Calculations on IrCu₂ [I4/mmm] with PET-OMat-S (machine-learned potential) yield a unit cell volume of 77.13 Å³ and a number of formula units Z of 2.

Calculations on SrHgCl₄ [I4₁/a] with r²SCAN yield a volume of the conventional unit cell (Z = 4) of 665.3 Å³.

With r²SCAN, we obtain for Sc₃IrAl₃Si₂ [P6̄2m] a cell volume of 153.2 Å³ and a number of formula units Z of 1.

With MACE-MPA-0 (machine-learned potential), we obtain for Ba₂SeH₂ [P3̄m1] a volume of the conventional unit cell of 138.4 Å³ and a number of formula units Z of 1.

Calculations on ZrNbSi [I4/mmm] with r²SCAN yield a volume of the unit cell of 217.4 Å³ and a number of atoms in the cell of 12.

With r²SCAN, we obtain for Nb₅MoPt₂ [P4̄m2] a unit cell volume (Z = 1) of 135.7 Å³.

Calculations on B2 CoTi with PET-OMat-S (machine-learned potential) yield a volume of the unit cell (Z = 1) of 26.52 Å³ and a volume per atom of 13.26 Å³.

With r²SCAN, we obtain for MnScN₂ [I4₁/amd] a unit cell volume (16 atoms) of 165.0 Å³.